Calculated properties

crystal; space group; system; functional; result
Y2Ni2Sn; Immm; -; PBEsol; resistivity of a square wire of width 8 nm at 300 K 41.2 μΩ cm
YSc2N3; P-3m1; (10-10) surface, slab thickness = 8.5 Å; PBEsol; "average nearest-neighbour interatomic distance 2.090 Å; film thickness t from the outermost nuclear positions 6.951 Å; shortest nearest-neighbor distance 1.979 Å"